First-principles data

* Li2VF6 (lithium vanadium fluoride) (P42/mnm), Pb substitutional on Li (Pb_Li), substitution level 1/8: HSE06 (remark: doubtful) calculated largest eigenvalue gap in the neighborhood of the Fermi level 1.469 eV
* Ba8Sr23ScO32 (barium strontium scandium oxide) (P4/mmm): PBE0 total magnetic moment per atom 0.00 μ_B/atom
* Pd7Se2(10-1) on top of WC(10-11), lattice match 3: r²SCAN+rVV10 work of separation (WoS) 3.76 J/m2, shortest interatomic distance across the interface 2.10 Å, contact potential V_c 0.695 eV
* zirconium digermanide (ZrGe2) (Cmcm): r2SCAN average energy of a set of vacancies 0.99 eV
* Li4CuNBr2 (Immm): HSE06 mean atomic volume 17.3 Å^3/atom
* Ni5O6 (nickel oxide) (C2/m): r²SCAN+U shifted to the HSE06 gap calculated excess of the optical onset over the energy gap 0.34 eV, threshold energy for direct absorption of 10 per micrometer 2.08 eV, direct absorption coefficient at 589 nm 12 per μm, ideal solar cell efficiency η (thickness L = 0.5 μm, direct absorption) 18.8 %
* Ba8Hf3Ta4O24 (barium hafnium tantalum oxide) (P-3m1): r2SCAN mean atomic volume 14.4 Å^3/atom
* intermetallic HfMn2 (P63/mmc), (10-11) face, top layer half a layer of Hf, then 2 Mn and, on the other side, top layer half a layer of Hf, then HfMn: r2SCAN γ_avg 2.27 J/m2, mean tensile surface stress τ (in-plane average) 0.4 N/m
* HfZr3O8 (P422): r2SCAN mean atomic volume 11.1 Å^3/atom
* RhPS4 (P-1): r²SCAN+rVV10 average vibrational frequency of the rhodium atoms 186 1/cm, average vibrational frequency of the phosphorus atoms 401 1/cm, average vibrational frequency of the sulfur atoms 265 1/cm
* PbFCl-type lead fluoroiodide: r²SCAN+rVV10 occupation n_2p per F atom 5.6, F 2p-band center vs. VBM (occupied states) -4.38 eV
* Na3Ce2NpTe6 (sodium cerium neptunium telluride) (C2/m): r²SCAN+rVV10 formation enthalpy -1.49 eV/atom
* Ag2HgSnSeS3 (Cm), S vacancy (V_S), 4b position, fractional coordinates 0.36, 0.26, 0.24, optimal growth conditions for forming the defect: r²SCAN+rVV10 with HSE06 band edges (remark: further charges may be stable) formation energy in the +2 charge state with the Fermi level at the valence band maximum 0.79 eV, formation energy in the +1 charge state with the Fermi level at the valence band maximum 1.46 eV, formation energy in the 0 charge state with the Fermi level at the valence band maximum 1.25 eV
* lithium gadolinium fluoride (LiGdF4) (I41/a): rev-vdW-DF2 mean atomic volume 12.6 Å^3/atom
* ordered ZnTe0.25Se0.75 (P-43m), Te-on-Zn antisite (Te_Zn): r²SCAN+rVV10 with HSE06 band edges E(+2/+1) - E_VBM 0.39 eV, E_CBM - E(+2/+1) 1.74 eV, E(+1/0) - E_VBM 0.73 eV, E_CBM - E(+1/0) 1.39 eV, E(0/-1) - E_VBM 1.61 eV, E_CBM - E(0/-1) 0.51 eV
* intermetallic Zr2Al (I4/mcm): r2SCAN PDOS(E_F) of zirconium 4d orbitals per eV per atom of Zr 1.02, PDOS(E_F) of aluminum 3p orbitals per eV per atom of Al 0.46
* NbSe2Br2 (C2/m): r2SCAN non-SOC r2SCAN band gap 1.07 eV
* SnS2(0001) on top of hexagonal BN(0001): r²SCAN+rVV10 work of separation (WoS) 0.292 J/m2, shortest interatomic distance across the interface 3.39 Å, interface dipole potential 0.190 eV
* wurtzite AlN (P63mc), Ca on Al's site next to Ge on Al's site: r2SCAN metastable E(0/-1) - E_VBM 4.85 eV, metastable E(-1/-2) - E_VBM 4.19 eV
* KCu4AsS4 (P21), Co on As's site: r²SCAN with HSE06 band edges (remark: further charges may be stable) full width at half maximum of the emission band at room temperature for hole capture at charge -1 0.23 eV
* Ba2CuNi3P8 (barium copper nickel phosphide) (P-4m2), ε = -3.6% along [110], all other strain components zero: r2SCAN calculated electronic band gap 0.00 eV
* CuAl3As2Se2 (P-4m2): r²SCAN+D3(BJ)-ATM mean atomic volume 22.0 Å^3/atom
* magnesium orthotellurate (Mg3TeO6) (Pna21): r²SCAN+U, scaled to measurement r2SCAN+U-derived photon energy of Mn(II) emission 1.59 eV
* NaIrS2 (sodium iridium sulfide) (R3m): PBEsol (remark: doubtful) static dielectric constant κ 13.5